Simulation summary

compound  symmetry  functional  remark  result
BiMgK  P4/nmm, No. 129  r2SCAN  -  unit cell volume 202.7 Å³; number of formula units Z 2
KLiCdS2  C2/m  SevenNet-0 (machine-learned potential)  -  cell volume 510.7 Å³; number of atoms in the cell 20
SrMoNiP2  I-4m2  r2SCAN  -  cell volume V (Z = 2) 185.8 Å³; volume per atom 18.58 Å³
MgCuP2O7  P-1, No. 2  r2SCAN  -  cell volume (Z = 2) 235.8 Å³
NaLi2As  Fm-3m, No. 225  SCAN  -  conventional cell volume (16 atoms) 259.5 Å³; volume per atom 16.22 Å³
GeGa2Te4  I-4m2, No. 119  PBE  -  volume of the conventional unit cell (14 atoms) 391.6 Å³
Ga2ZnSe4  P-42c, No. 112  HSE06  -  cell volume (14 atoms) 343.0 Å³
Al2CaS4  R-3m, No. 166  r2SCAN+D3(BJ)  -  unit-cell volume (hexagonal axes, 21 atoms) 462.8 Å³
cubic AlF3  -  LDA  -  volume of the unit cell 45.49 Å³; number of formula units Z 1
Zn6S5Se  P3m1, No. 156  PBE  -  unit cell volume 253.3 Å³; number of formula units Z 1
MgAs2Cl2  R-3m, No. 166  HSE06+D3  -  cell volume V (hexagonal axes, Z = 3) 343.5 Å³
GaScY2N4  R-3m, No. 166  r2SCAN  -  volume of the conventional unit cell (hexagonal axes) 299.4 Å³; number of formula units Z 3
Cu3Cd3S5Se  Cm, No. 8  PBEsol  -  cell volume V (Z = 2) 504.4 Å³
Fe2MoSi5  P-4n2, No. 118  r2SCAN  -  unit cell volume (32 atoms) 405.1 Å³
Ni5CuGe2  I4/mmm  r2SCAN  -  conventional cell volume (16 atoms) 179.0 Å³
ZrTiGe2Sb2  P4mm  HISS  -  conventional cell volume 116.9 Å³; number of formula units Z 1
C10H17NO5S  C2  r2SCAN+rVV10  -  unit cell volume 1152 Å³; number of formula units Z 4; volume per atom 8.470 Å³
RbH  Pm-3m  PBEsol  -  volume of the unit cell 43.67 Å³; number of atoms in the cell 2; volume per atom 21.83 Å³
SrVOF5  Pbcm  r2SCAN  -  cell volume (Z = 4) 430.7 Å³; volume per atom 13.46 Å³
CoZnO2  Pmmm, No. 47  PET-OMat-S (machine-learned potential)  doubtful  unit cell volume 40.26 Å³; number of atoms in the cell 4
HfSe2  I-42d  SCAN+rVV10  -  unit-cell volume (12 atoms) 374.7 Å³; volume per atom 31.23 Å³
Mg2TeS5  C2/c  r2SCAN  -  unit cell volume 701.1 Å³; number of atoms in the cell 32
AlFeCu2  Fm-3m, No. 225  TM  not the ground state  unit-cell volume 193.6 Å³; number of atoms in the cell 16
LiPd5  Cmmm, No. 65  r2SCAN+rVV10  -  unit-cell volume (12 atoms) 171.0 Å³